At the PBEsol level, rhombohedral AlGa₂GdO₆ in R3 shows a unit-cell volume (hexagonal axes, 30 atoms) of 316.0 Å³. At the PBEsol level, tetragonal GaCu₂Co in P4mm shows a unit-cell volume (Z = 1) of 46.37 Å³ and a volume per atom of 11.59 Å³. According to LDA, PtLiSi in F-43m has a unit-cell volume of 179.2 Å³, a number of atoms in the cell of 12 and a volume per atom of 14.93 Å³. According to rVV10, trigonal silicon diselenide in P-3m1 has a unit-cell volume (3 atoms) of 66.94 Å³.